First-principles data

r2SCAN+rVV10 predicts that amorphous SnO2 (remark: a learned potential made the glass) has a Cahill-Pohl minimum thermal conductivity at 300 K of 0.95 W/(m K), a Cahill-Pohl minimum thermal conductivity at high temperature of 1.1 W/(m K), a longitudinal speed of sound of 5.11 km/s and a transverse speed of sound of 2.70 km/s. r2SCAN+rVV10 predicts that amorphous Ge–As–Se (19 at.% Ge, 17 at.% As and 64 at.% Se) (remark: a learned potential made the glass; its conductivities tend to be high) has a Cahill-Pohl minimum thermal conductivity at 300 K of 0.24 W/(m K), a Cahill-Pohl minimum thermal conductivity at high temperature of 0.24 W/(m K), a longitudinal speed of sound of 2.09 km/s and a transverse speed of sound of 1.10 km/s. r2SCAN+rVV10 predicts that amorphous Ge–S (36 at.% Ge and 64 at.% S) (remark: a learned potential made the glass; its conductivities tend to be high) has a Cahill-Pohl minimum thermal conductivity at 300 K of 0.38 W/(m K), a Cahill-Pohl minimum thermal conductivity at high temperature of 0.39 W/(m K), a longitudinal speed of sound of 2.95 km/s and a transverse speed of sound of 1.65 km/s. r2SCAN+rVV10 predicts that amorphous Hf<sub>0.36</sub>Nb<sub>0.29</sub>Y<sub>0.29</sub>Si<sub>0.06</sub>O<sub>x</sub> (remark: a learned potential made the glass) has a Cahill-Pohl minimum thermal conductivity at 300 K of 0.94 W/(m K), a Cahill-Pohl minimum thermal conductivity at high temperature of 1.1 W/(m K), a longitudinal speed of sound of 5.12 km/s and a transverse speed of sound of 2.65 km/s. r2SCAN+rVV10 predicts that amorphous Sb–Te–S (40 at.% Sb, 24 at.% Te and 36 at.% S) (remark: a learned potential made the glass; its conductivities tend to be high) has a Cahill-Pohl minimum thermal conductivity at 300 K of 0.27 W/(m K), a Cahill-Pohl minimum thermal conductivity at high temperature of 0.27 W/(m K), a longitudinal speed of sound of 2.34 km/s and a transverse speed of sound of 1.22 km/s. r2SCAN+rVV10 predicts that amorphous Si61Ca39 oxynitride with 45% N (remark: a learned potential made the glass) has a Cahill-Pohl minimum thermal conductivity at 300 K of 1.2 W/(m K), a Cahill-Pohl minimum thermal conductivity at high temperature of 1.5 W/(m K), a longitudinal speed of sound of 7.08 km/s and a transverse speed of sound of 3.92 km/s. r2SCAN+rVV10 predicts that amorphous Si<sub>0.554</sub>N<sub>0.446</sub>:H (35 at.% H, 2.274 g/cc) (remark: a learned potential made the glass) has a Cahill-Pohl minimum thermal conductivity at 300 K of 1.4 W/(m K), a Cahill-Pohl minimum thermal conductivity at high temperature of 1.8 W/(m K), a longitudinal speed of sound of 7.50 km/s and a transverse speed of sound of 4.20 km/s. r2SCAN+rVV10 predicts that amorphous Ge<sub>0.6</sub>Bi<sub>0.34</sub>Si<sub>0.06</sub>O<sub>x</sub> (remark: a learned potential made the glass) has a Cahill-Pohl minimum thermal conductivity at 300 K of 0.63 W/(m K), a Cahill-Pohl minimum thermal conductivity at high temperature of 0.66 W/(m K), a longitudinal speed of sound of 3.35 km/s and a transverse speed of sound of 1.90 km/s. r2SCAN+rVV10 gives amorphous Zn<sub>0.3</sub>Sn<sub>0.28</sub>In<sub>0.24</sub>Ga<sub>0.18</sub>O<sub>x</sub> (remark: a learned potential made the glass) a Cahill-Pohl minimum thermal conductivity at 300 K of 0.95 W/(m K), a Cahill-Pohl minimum thermal conductivity at high temperature of 1.1 W/(m K), a longitudinal speed of sound of 5.09 km/s and a transverse speed of sound of 2.56 km/s. r2SCAN+rVV10 gives amorphous Si oxynitride with 78% N (remark: a learned potential made the glass) a Cahill-Pohl minimum thermal conductivity at 300 K of 1.5 W/(m K), a Cahill-Pohl minimum thermal conductivity at high temperature of 2.2 W/(m K), a longitudinal speed of sound of 9.28 km/s and a transverse speed of sound of 5.38 km/s. r2SCAN+rVV10 gives amorphous Si48H28C18N6 at 1.951 g/cm³ (remark: a learned potential made the glass; the alloy has partly unmixed) a Cahill-Pohl minimum thermal conductivity at 300 K of 1.2 W/(m K), a Cahill-Pohl minimum thermal conductivity at high temperature of 1.4 W/(m K), a longitudinal speed of sound of 6.68 km/s and a transverse speed of sound of 4.03 km/s. r2SCAN+rVV10 predicts that amorphous Ge–Sb–S (35 at.% Ge, 32 at.% Sb and 33 at.% S) (remark: a learned potential made the glass; its conductivities tend to be high) has a Cahill-Pohl minimum thermal conductivity at 300 K of 0.40 W/(m K), a Cahill-Pohl minimum thermal conductivity at high temperature of 0.41 W/(m K), a longitudinal speed of sound of 3.12 km/s and a transverse speed of sound of 1.76 km/s. r2SCAN+rVV10 gives amorphous Ge–Si–Se (29 at.% Ge, 32 at.% Si and 39 at.% Se) (remark: a learned potential made the glass; its conductivities tend to be high) a Cahill-Pohl minimum thermal conductivity at 300 K of 0.52 W/(m K), a Cahill-Pohl minimum thermal conductivity at high temperature of 0.54 W/(m K), a longitudinal speed of sound of 3.84 km/s and a transverse speed of sound of 2.22 km/s. r2SCAN+rVV10 predicts that amorphous Ge15Sb12Se47Te26 (remark: a learned potential made the glass; its conductivities tend to be high) has a Cahill-Pohl minimum thermal conductivity at 300 K of 0.24 W/(m K), a Cahill-Pohl minimum thermal conductivity at high temperature of 0.25 W/(m K), a longitudinal speed of sound of 2.17 km/s and a transverse speed of sound of 1.15 km/s. r2SCAN+rVV10 predicts that amorphous La<sub>0.53</sub>Zr<sub>0.4</sub>Ge<sub>0.07</sub>O<sub>x</sub> (remark: a learned potential made the glass) has a Cahill-Pohl minimum thermal conductivity at 300 K of 0.85 W/(m K), a Cahill-Pohl minimum thermal conductivity at high temperature of 0.94 W/(m K), a longitudinal speed of sound of 5.01 km/s and a transverse speed of sound of 2.54 km/s. r2SCAN+rVV10 gives amorphous Si–Se (9 at.% Si and 91 at.% Se) (remark: a learned potential made the glass; its conductivities tend to be high) a Cahill-Pohl minimum thermal conductivity at 300 K of 0.23 W/(m K), a Cahill-Pohl minimum thermal conductivity at high temperature of 0.24 W/(m K), a longitudinal speed of sound of 2.04 km/s and a transverse speed of sound of 1.08 km/s.